DFT results

crystal & symmetry & functional & conventional cell volume (6 atoms) [Å³] \\
\hline
Co5Ni & P2/m, monoclinic & SevenNet-l3i5 (machine-learned potential) & 65.13 \\